First-principles data

r²SCAN run on Cs2PaO4 [I4/mmm] finished: ΔE_hull = 24 meV/atom, cohesion energy = 5.39 eV/atom, DOS at E_F = 0.24 per eV per atom, bare electronic specific heat coefficient γ = 3.99 mJ/(mol K²), ρ = 6.23 g/cm3, formation energy with SOC = -2.706 eV/atom
r²SCAN run on Ti₃TaC₄ [Pm3̄m, no. 221] finished: ΔE_hull = 0.0 meV/atom, cohesion energy = 7.52 eV/atom, DOS at E_F = 0.21 per eV per atom, bare electronic specific heat coefficient γ = 3.92 mJ/(mol K²), ρ = 7.43 g/cm3, formation energy with SOC = -0.963 eV/atom
r²SCAN run on C14 Laves phase ZrTc₂ finished: ΔE_hull = 0.0 meV/atom, cohesion energy = 6.42 eV/atom, DOS at E_F = 0.90 per eV per atom, bare electronic specific heat coefficient γ = 6.39 mJ/(mol K²), ρ = 9.34 g/cm3
r²SCAN run on LaRuBN [P4/nmm, no. 129] finished: ΔE_hull = 15 meV/atom, cohesion energy = 6.33 eV/atom, DOS at E_F = 0.43 per eV per atom, bare electronic specific heat coefficient γ = 4.04 mJ/(mol K²), ρ = 7.84 g/cm3
r²SCAN run on Fe₂Rh₆Pt [C2/m, no. 12] finished: ΔE_hull = 45 meV/atom, cohesion energy = 5.40 eV/atom, DOS at E_F = 0.93 per eV per atom, bare electronic specific heat coefficient γ = 19.71 mJ/(mol K²), ρ = 12.49 g/cm3, formation energy with SOC = -0.104 eV/atom
r²SCAN run on Ba4CaSb3O12 [Im-3m] finished: ΔE_hull = 45 meV/atom, cohesion energy = 5.06 eV/atom, DOS at E_F = 0.10 per eV per atom, bare electronic specific heat coefficient γ = 4.8 mJ/(mol K²), ρ = 6.43 g/cm3, formation energy with SOC = -2.456 eV/atom
r²SCAN run on Hf₆MnFe₅ [Immm, no. 71] finished: ΔE_hull = 74 meV/atom, cohesion energy = 5.50 eV/atom, DOS at E_F = 0.22 per eV per atom, bare electronic specific heat coefficient γ = 6.1 mJ/(mol K²), ρ = 12.75 g/cm3, formation energy with SOC = -0.124 eV/atom
r²SCAN run on Zr₆Pd₂O [P2₁/c, no. 14] finished: ΔE_hull = 76 meV/atom, cohesion energy = 5.94 eV/atom, DOS at E_F = 0.68 per eV per atom, bare electronic specific heat coefficient γ = 14.49 mJ/(mol K²), ρ = 7.41 g/cm3
r²SCAN run on La5RuZn2 [Pbam] finished: ΔE_hull = 23 meV/atom, cohesion energy = 3.89 eV/atom, DOS at E_F = 1.01 per eV per atom, bare electronic specific heat coefficient γ = 19.04 mJ/(mol K²), ρ = 6.57 g/cm3
r²SCAN run on LaRhGa₂ [Cmmm, no. 65] finished: ΔE_hull = 41 meV/atom, cohesion energy = 4.59 eV/atom, DOS at E_F = 0.68 per eV per atom, bare electronic specific heat coefficient γ = 6.40 mJ/(mol K²), ρ = 7.60 g/cm3
r²SCAN run on ZrTiPd2 [P21/m] finished: ΔE_hull = 53 meV/atom, cohesion energy = 5.23 eV/atom, DOS at E_F = 0.76 per eV per atom, bare electronic specific heat coefficient γ = 7.20 mJ/(mol K²), ρ = 8.59 g/cm3
r²SCAN run on Pd₁₂AgBi₃ [P4/mmm, no. 123] finished: ΔE_hull = 2 meV/atom, cohesion energy = 3.89 eV/atom, DOS at E_F = 0.31 per eV per atom, bare electronic specific heat coefficient γ = 11.7 mJ/(mol K²), ρ = 12.44 g/cm3, formation energy with SOC = -0.159 eV/atom
r²SCAN run on YSc₂RhPd₂Sn₃ [Amm2, no. 38] finished: ΔE_hull = 14 meV/atom, cohesion energy = 4.88 eV/atom, DOS at E_F = 0.35 per eV per atom, bare electronic specific heat coefficient γ = 7.38 mJ/(mol K²), ρ = 7.88 g/cm3, formation energy with SOC = -0.927 eV/atom
r²SCAN run on Nb5Ir4Ga [P4/mmm] finished: ΔE_hull = 39 meV/atom, cohesion energy = 6.89 eV/atom, DOS at E_F = 0.77 per eV per atom, bare electronic specific heat coefficient γ = 18.0 mJ/(mol K²), ρ = 13.57 g/cm3, formation energy with SOC = -0.542 eV/atom
r²SCAN run on Zr₄CP₂N [P3̄m1, no. 164] finished: ΔE_hull = 96 meV/atom, cohesion energy = 6.69 eV/atom, DOS at E_F = 0.38 per eV per atom, bare electronic specific heat coefficient γ = 7.12 mJ/(mol K²), ρ = 6.06 g/cm3
r²SCAN run on Ag₂PO₄ [I4/mmm, no. 139] finished: ΔE_hull = 114 meV/atom, cohesion energy = 4.15 eV/atom, DOS at E_F = 0.38 per eV per atom, bare electronic specific heat coefficient γ = 6.16 mJ/(mol K²), ρ = 4.31 g/cm3
r²SCAN run on Sr₃Rh₄Sb₄ [I4̄3m, no. 217] finished: ΔE_hull = 45 meV/atom, cohesion energy = 4.18 eV/atom, DOS at E_F = 0.46 per eV per atom, bare electronic specific heat coefficient γ = 12.0 mJ/(mol K²), ρ = 7.20 g/cm3, formation energy with SOC = -0.786 eV/atom
r²SCAN run on Rh₂VAl [I4/mmm, no. 139] finished: ΔE_hull = 46 meV/atom, cohesion energy = 5.54 eV/atom, DOS at E_F = 0.45 per eV per atom, bare electronic specific heat coefficient γ = 4.24 mJ/(mol K²), ρ = 8.68 g/cm3
r²SCAN run on CoNi₂Ir [P2/m, no. 10] finished: ΔE_hull = 43 meV/atom, cohesion energy = 5.27 eV/atom, DOS at E_F = 0.95 per eV per atom, bare electronic specific heat coefficient γ = 9.00 mJ/(mol K²), ρ = 13.03 g/cm3, formation energy with SOC = 0.012 eV/atom
r²SCAN run on Sc2Ti2Sn2O [I4/mmm] finished: ΔE_hull = 83 meV/atom, cohesion energy = 5.09 eV/atom, DOS at E_F = 0.55 per eV per atom, bare electronic specific heat coefficient γ = 9.17 mJ/(mol K²), ρ = 5.59 g/cm3, formation energy with SOC = -1.264 eV/atom
r²SCAN run on IrPdCuSn [F4̄3m, no. 216] finished: ΔE_hull = 64 meV/atom, cohesion energy = 4.79 eV/atom, DOS at E_F = 0.46 per eV per atom, bare electronic specific heat coefficient γ = 4.28 mJ/(mol K²), ρ = 13.21 g/cm3, formation energy with SOC = -0.184 eV/atom
r²SCAN run on K₂BiCu₃F₁₂ [R3̄m, no. 166] finished: ΔE_hull = 52 meV/atom, cohesion energy = 3.71 eV/atom, DOS at E_F = 0.05 per eV per atom, bare electronic specific heat coefficient γ = 2.2 mJ/(mol K²), ρ = 4.59 g/cm3, formation energy with SOC = -2.217 eV/atom
r²SCAN run on Hf₃NbCo₈ [R3m, no. 160] finished: ΔE_hull = 46 meV/atom, cohesion energy = 5.48 eV/atom, DOS at E_F = 0.66 per eV per atom, bare electronic specific heat coefficient γ = 18.7 mJ/(mol K²), ρ = 11.31 g/cm3, formation energy with SOC = -0.210 eV/atom
r²SCAN run on Sr₃Ni₄Ga₂ [C2/m, no. 12] finished: ΔE_hull = 40 meV/atom, cohesion energy = 3.57 eV/atom, DOS at E_F = 0.56 per eV per atom, bare electronic specific heat coefficient γ = 11.88 mJ/(mol K²), ρ = 5.63 g/cm3
r²SCAN run on Mn₃FeB₄ [Pm, no. 6] finished: ΔE_hull = 3 meV/atom, cohesion energy = 5.31 eV/atom, DOS at E_F = 0.36 per eV per atom, bare electronic specific heat coefficient γ = 6.72 mJ/(mol K²), ρ = 6.62 g/cm3
r²SCAN run on Sc₃RuGa₃Sn₂ [P6̄2m, no. 189] finished: ΔE_hull = 35 meV/atom, cohesion energy = 4.33 eV/atom, DOS at E_F = 0.26 per eV per atom, bare electronic specific heat coefficient γ = 5.49 mJ/(mol K²), ρ = 6.42 g/cm3, formation energy with SOC = -0.616 eV/atom
r²SCAN run on Pd7InBi2Sb2 [C2/m] finished: ΔE_hull = 72 meV/atom, cohesion energy = 3.75 eV/atom, DOS at E_F = 0.39 per eV per atom, bare electronic specific heat coefficient γ = 10.9 mJ/(mol K²), ρ = 10.22 g/cm3, formation energy with SOC = -0.344 eV/atom
r²SCAN run on Ba₆PtAgAu [P3̄1c, no. 163] finished: ΔE_hull = 17 meV/atom, cohesion energy = 3.18 eV/atom, DOS at E_F = 0.51 per eV per atom, bare electronic specific heat coefficient γ = 10.71 mJ/(mol K²), ρ = 5.10 g/cm3, formation energy with SOC = -0.471 eV/atom
r²SCAN run on Zr₃NiPt₂ZnGa₂ [Amm2, no. 38] finished: ΔE_hull = 8 meV/atom, cohesion energy = 5.36 eV/atom, DOS at E_F = 0.38 per eV per atom, bare electronic specific heat coefficient γ = 8.19 mJ/(mol K²), ρ = 10.15 g/cm3, formation energy with SOC = -0.887 eV/atom
r²SCAN+rVV10 run on Ge₃SbSe₆ [P2₁/m, no. 11] finished: ΔE_hull = 107 meV/atom, cohesion energy = 3.29 eV/atom, DOS at E_F = 0.18 per eV per atom, bare electronic specific heat coefficient γ = 4.3 mJ/(mol K²), ρ = 5.35 g/cm3, formation energy with SOC = -0.171 eV/atom
r²SCAN run on YCo9Zn2 [P4/mbm] finished: ΔE_hull = 59 meV/atom, cohesion energy = 4.19 eV/atom, DOS at E_F = 0.71 per eV per atom, bare electronic specific heat coefficient γ = 19.9 mJ/(mol K²), ρ = 8.18 g/cm3
r²SCAN run on Y₄Au₃Ga [Pmm2, no. 25] finished: ΔE_hull = 26 meV/atom, cohesion energy = 4.58 eV/atom, DOS at E_F = 0.69 per eV per atom, bare electronic specific heat coefficient γ = 12.96 mJ/(mol K²), ρ = 8.86 g/cm3, formation energy with SOC = -0.917 eV/atom